formula & space group & method & remark & result \\
\hline
lithium hydrazinium fluoroberyllate & Pna2$_{1}$ & r²SCAN with HSE06 band edges & only lower bounds; Its two limits cross in one growth, so at every Fermi level some native defect's formation energy is below zero, and by these energies the crystal would disorder or decompose in that growth & Fermi-level limit for hole doping measured upward from the top of the valence band 3.72 eV \\
Li2GeO3 & Cmc21 & r²SCAN with HSE06 band edges & only lower bounds & Fermi-level limit for hole doping measured upward from the top of the valence band 1.31 eV \\
scheelite-type BaWO4 & I41/a & r²SCAN with HSE06 band edges & only lower bounds & Fermi-level limit for hole doping measured upward from the top of the valence band 1.34 eV; n-type pinning energy below the conduction band minimum 0.78 eV \\
Mg3BN3 & P63/mmc & r²SCAN with HSE06 band edges & - & Fermi-level limit for hole doping measured upward from the top of the valence band 0.42 eV; n-type pinning energy below the conduction band minimum -1.02 eV \\
As$_{5}$Co$_{5}$Ta$_{4}$ & I-4 & r²SCAN with HSE06 band edges & - & Fermi-level limit for hole doping measured upward from the top of the valence band 0.77 eV; n-type pinning energy below the conduction band minimum -0.06 eV \\
AuO$_{3}$Sb & C2/m & r²SCAN with HSE06 band edges & only lower bounds; The perfect crystal gains by a distortion that a defect or a carrier set off in another calculation, so it is probably unstable at 0 K, and these numbers are for the undistorted form & Fermi-level limit for hole doping measured upward from the top of the valence band -1.62 eV; n-type pinning energy below the conduction band minimum -0.81 eV \\
F$_{6}$SnSr & Fm-3m & r²SCAN with HSE06 band edges & only lower bounds & Fermi-level limit for hole doping measured upward from the top of the valence band 1.04 eV; n-type pinning energy below the conduction band minimum 1.09 eV \\
scandium tantalate & Pnc2 & r²SCAN with HSE06 band edges & - & Fermi-level limit for hole doping measured upward from the top of the valence band 2.13 eV; n-type pinning energy below the conduction band minimum 0.43 eV \\
α-zinc pyrovanadate & C2/c & r²SCAN with HSE06 band edges & only lower bounds & Fermi-level limit for hole doping measured upward from the top of the valence band 1.50 eV; n-type pinning energy below the conduction band minimum 0.00 eV \\
TlSbP2S6 & P21 & r²SCAN+rVV10 with HSE06 band edges & - & Fermi-level limit for hole doping measured upward from the top of the valence band 0.51 eV \\
AgBi$_{2}$InS$_{5}$ & Cmc2$_{1}$ & r²SCAN with HSE06 band edges & - & Fermi-level limit for hole doping measured upward from the top of the valence band 0.49 eV; n-type pinning energy below the conduction band minimum 0.60 eV \\
In3AlP4 & P-43m & r²SCAN with HSE06 band edges & - & Fermi-level limit for hole doping measured upward from the top of the valence band -0.16 eV; n-type pinning energy below the conduction band minimum -0.46 eV \\
α-Si3N4 & P31c & r²SCAN with HSE06 band edges & only lower bounds & Fermi-level limit for hole doping measured upward from the top of the valence band -0.29 eV; n-type pinning energy below the conduction band minimum 0.68 eV \\